Task: estimate the HSE06 + SOC result for electrons in Al10O16Zn (R3m).
Answer: max. power factor/τ (T = 300 K) 2.6 ×10¹⁰ W/(m K² s), max. power factor/τ (T = 600 K) 7.2 ×10¹⁰ W/(m K² s) and max. power factor/τ (T = 900 K) 13 ×10¹⁰ W/(m K² s)

Q: What does r2SCAN + SOC give for electrons in F6O6Sb4Zn3 (I-43m)?
A: The max. power factor/τ (T = 300 K) is 6.2 ×10¹⁰ W/(m K² s), the max. power factor/τ (T = 600 K) is 17 ×10¹⁰ W/(m K² s) and the max. power factor/τ (T = 900 K) is 30 ×10¹⁰ W/(m K² s).

Q: What does HSE06 + SOC give for electrons in As2CuGa3Se2 (P-4m2)?
A: The max. power factor/τ (T = 300 K) is 3.0 ×10¹⁰ W/(m K² s), the max. power factor/τ (T = 600 K) is 11 ×10¹⁰ W/(m K² s) and the max. power factor/τ (T = 900 K) is 25 ×10¹⁰ W/(m K² s).

Q: What does HSE06 + SOC give for holes in Ba2MgP2 (Ibam)?
A: The max. power factor/τ (T = 300 K) is 11 ×10¹⁰ W/(m K² s), the max. power factor/τ (T = 600 K) is 32 ×10¹⁰ W/(m K² s) and the max. power factor/τ (T = 900 K) is 49 ×10¹⁰ W/(m K² s).